[MACE-MPA-0 (machine-learned potential)] LaYNb2O8 in P2: volume of the conventional unit cell (12 atoms) = 161.2 Å³
[SevenNet-l3i5 (machine-learned potential)] Cu2InGaO4 in P-3m1: unit cell volume = 101.9 Å³, number of formula units Z = 1, volume per atom = 12.74 Å³
[optB88-vdW] HfCd2 in P6_3/mmc, hexagonal: unit cell volume = 247.1 Å³, number of formula units Z = 4
[r²SCAN] Zr2Ta3C3N in P3m1, trigonal: unit-cell volume (9 atoms) = 113.9 Å³, volume per atom = 12.66 Å³
[r²SCAN] CoNi4Ga5 in P4/mmm, tetragonal: cell volume = 118.8 Å³, number of formula units Z = 1
[GGA-PBEsol] Ag2ZnSnS4 in I-4: unit-cell volume (16 atoms) = 356.4 Å³, volume per atom = 22.27 Å³
[GGA-PBEsol] TbSnAs in P-6m2, hexagonal: unit-cell volume = 73.27 Å³, number of atoms in the cell = 3
[WC] Hf2VN3 in P-3m1, trigonal (remark: doubtful): volume of the conventional unit cell (6 atoms) = 63.14 Å³
[GGA-PBEsol] In3GaAsP3 in R3m: unit cell volume (hexagonal axes) = 593.4 Å³, number of formula units Z = 3
[LDA] KCsLiVTe4 in I-4, tetragonal: conventional cell volume = 561.3 Å³, number of formula units Z = 2
[r²SCAN] TiW2Pt2Al3 in P4mm, tetragonal: cell volume V = 121.2 Å³, number of atoms in the cell = 8
[MS-B86bl] Cs2InBiI6 in R-3, rhombohedral: unit cell volume (hexagonal axes, Z = 3) = 1584 Å³, volume per atom = 52.81 Å³
[r2SCAN+D3(BJ)] Al7PAs6 in R3: cell volume (hexagonal axes) = 933.5 Å³, number of atoms in the cell = 42, volume per atom = 22.23 Å³
[vdW-DF3-opt2] Ca2IrAlP2 in Ibam, orthorhombic: volume of the conventional unit cell = 436.3 Å³, number of atoms in the cell = 24, volume per atom = 18.18 Å³
[GGA-PBE] Hg2SeTe in P3m1, trigonal: volume of the unit cell = 135.6 Å³, number of atoms in the cell = 4, volume per atom = 33.91 Å³
[r²SCAN] Sc11Ir4 in Fm-3m, cubic: unit-cell volume = 2380 Å³, number of atoms in the cell = 120
[r2SCAN+rVV10] YSeCl in Pmmn, orthorhombic: unit cell volume = 171.2 Å³, number of formula units Z = 2
[GGA-PBEsol] SrW2Si2C in P4/mmm: unit-cell volume (6 atoms) = 97.29 Å³
[r²SCAN] Ti4GaAl5 in P4/m, tetragonal: cell volume = 157.5 Å³, number of formula units Z = 1
[PET-MAD-S 1.6 (machine-learned potential)] Ga3AlSbAs3 in Amm2, orthorhombic: conventional cell volume = 388.5 Å³, number of formula units Z = 2
[PET-MAD-S 1.6 (machine-learned potential)] NaBaSrO6At in F-43m, cubic: cell volume = 591.5 Å³, number of atoms in the cell = 40
[r²SCAN] ZrNiCuAl in P-3m1: volume of the unit cell (Z = 2) = 119.0 Å³
[r²SCAN] La7Pt4Au in Cm: unit cell volume (24 atoms) = 725.0 Å³, volume per atom = 30.21 Å³
[MACE-MPA-0 (machine-learned potential)] hexagonal YFeO3 in P6_3/mmc, hexagonal (remark: not the ground state): volume of the unit cell = 132.2 Å³, number of atoms in the cell = 10